HfNbN2 (P-6m2)
functional: GGA-PBEsol
near-Fermi-level density of states (DOS, window half-width ≈ 0.4 eV): 0.355 states/eV per atom

NiAs-type ScTe (P63/mmc)
functional: r2SCAN, from the optical spectrum
plasma frequency of the conduction electrons: 3.13 eV

SrIr₃Ga₂ (P6/mmm, #191)
functional: r²SCAN
ρ: 12.55 g/cc
formation energy ΔEcp relative to the most competing phases: 12 meV per atom
E_coh: 5.36 eV/atom
density of states at the Fermi energy: 0.55 per eV per atom

rubidium lead trichloride (RbPbCl₃) (P4/mbm, #127)
functional: r2SCAN+rVV10
magnetic moment per atom: 0.00 μB/atom

IrSi2 (Fm-3m)
functional: r²SCAN
magnetic moment per atom: 0.00 μB/atom

Cu2TcO4Cl3 (C2), metal: Li, role: cathode
functional: r²SCAN
average voltage vs. Li down to 1.5 V: 2.82 V
Li storage capacity down to 1.5 V: 475 mAh/g
relative volume change upon reaction with lithium down to 1.5 V: -7 %

InAlO₃ (C2/m, #12)
functional: r²SCAN
ρ: 5.792 g/cc
mean NN distance: 1.924 Å
cell parameter a: 11.18 Å
unit cell dimension b: 3.050 Å
c: 6.588 Å
cell angle beta (conventional cell): 104.3 degrees

V₅Ni₃P₄ (Pm, #6)
functional: r²SCAN
magnetic moment per atom: 0.00 μB/atom

SnGeO₄ (I4₁/a, #88)
functional: PET-OMAD-S (machine-learned potential)
remark: without LO-TO splitting
top zone-centre optical mode: 762 1/cm

tetrapalladium sulfide (Pd₄S) (P-42₁c, #114)
functional: r2SCAN+rVV10
atomic volume: 14.7 Å3/atom

thallium(I) oxide (Tl₂O) (R-3m, #166), freestanding sheet, layer number N = 1
functional: r²SCAN
directional harmonic mean hole mass ⟨1/mh*⟩⁻¹: 0.284 m₀

La₂TiBiO₆ (P4/mmm, #123)
functional: SevenNet-l3i5 (machine-learned potential)
lowest zone-centre optic mode frequency (negative when imaginary): -281.1 1/cm

SnHgSe2 (Cm), sheet, 1 layer
functional: PBE+D3(BJ)
cleavage energy Ecl: 0.46 J/m2

CaF2-type PtIn₂
functional: GGA-PBE
ρ: 10.38 g/cc
formation energy ΔEcp relative to the most competing phases: -36 meV per atom
E_coh: 3.86 eV/atom
density of states at the Fermi energy: 0.41 per eV per atom
experimental value: density = 10.94 g/cm³ (damiaoite)

AuInO₂ (R-3m, #166), N_O, 25% N doping
functional: optB86b-vdW
near-Fermi-level density of states (DOS, window half-width ≈ 0.4 eV): 0.464 states/eV per atom

anti-CdI2-type silver subfluoride, (11-20) slab, 4.4 Å thin film
functional: r²SCAN
mean NN distance: 2.410 Å
film thickness t from the outermost nuclear positions: 3.118 Å
min. internuclear distance: 2.363 Å

CsSb3Te2 (Cm)
functional: r2SCAN+rVV10
ρ: 5.71 g/cc
E_coh: 2.71 eV/atom

NaScTi₂O₆ (P2₁/m, #11)
functional: HSE06, of the electrons alone, at long wavelengths
optical refractive index: 2.264
birefringence δ: 0.036

tungsten disulfide (WS₂) (P6₃/mmc, #194), freestanding sheet, 4-layer-thick film
functional: MACE-MPA-0+D3(BJ) (machine-learned potential)
cleavage energy Ecl: 0.50 J/m2

fluorite-type SrCl2 (Fm-3m), +0.5% biaxial strain in the (110) plane
functional: GGA-PBEsol
ρ: 3.170 g/cc
mean NN distance: 2.992 Å
shortest Cl–neighbor distance in the first coordination shell: 2.992 Å
maximum first-shell Cl–neighbour separation r_max: 3.005 Å
strain along the (110) plane normal: -0.509 %
experimental value: unstrained SrCl2 (fluorite, Fm-3m): density = 3.052 g/cm³ (300 K, X-ray density)

gallium bismuthide (GaBi) (P4/nmm, #129), (0 0 1) slab, 4.7 Å thin film
functional: GGA-PBE
work function Φ: 4.71 eV

Cs₂MnF₅ (Cmc2₁, #36)
functional: r2SCAN+U+rVV10
ρ: 4.12 g/cc
formation energy ΔEcp relative to the most competing phases: 27 meV per atom

rhenium tetraphosphide (ReP₄) (Pbca, #61)
functional: r²SCAN
magnetic moment per atom: 0.00 μB/atom

Ac4PdTl12 (Im-3m)
functional: PBEsol, at 300 K with vibrations
mean atomic volume at room temperature from the PBEsol functional with lattice vibrations: 28.85 Å3/atom